[r2SCAN meta-GGA] rhombohedral TlCu2BiCl6 (R-3): calculated minimum vertical band gap = 2.211 eV
[r²SCAN+rVV10] monoclinic BiSbTe3 (P2/m), at 300 K: median mean free path Λ of thermal energy carriers = 31 nm, median velocity of the phonons responsible for heat conduction = 1.3 km s⁻¹, median phonon lifetime (heat-carrying modes) = 21 ps
[r2SCAN meta-GGA] monoclinic SrGa4O7 (C2/c), (110)-oriented surface, top layer GaO, then O: E_SS − E_V (filled surface states) = 0.73 eV, mean tensile surface stress (τ_11 + τ_22)/2 = 0.2 N/m
[r²SCAN and r²SCAN+rVV10] rhombohedral Bi3ScS6 (R-3): static ε_r = 33.4
[r2SCAN meta-GGA] La2AuGa10 (I4/mmm): unscreened plasma energy of the conduction electrons = 4.37 eV, smallest eigenvalue of the unscreened plasma frequency tensor = 1.97 eV, energy of the lowest-lying plasmon = 13.49 eV, plasmonic quality factor −ε_1/ε_2 at 633 nm = 0.12, absorptance averaged over the solar spectrum in the opaque limit = 35 %, VLT (10 nm film) = 15 %
[SevenNet-l3i5 (machine-learned potential)] trigonal MgCd2ZnSe4 (P3m1), (11-20)-oriented surface, 6.3 Å film: specific surface energy = 0.31 J/m²
[r²SCAN+rVV10] tetragonal BeCdSn2As4 (I-42m), at 300 K: size of cubic forces relative to harmonic forces in per cent for classical thermal motion = 18, percentage contribution of four-phonon processes to the scattering of heat-carrying phonons = 13, Wigner coherence term as a percentage of total κ_L = 1
[r2SCAN meta-GGA] tetragonal PrCo2Ge2 (I4/mmm): unscreened plasma energy of the conduction electrons = 3.41 eV, absorptance averaged over the solar spectrum in the opaque limit = 50 %, VLT (10 nm film) = 31 %, avg. Im ε_inter for λ from 800 to 2500 nm = 23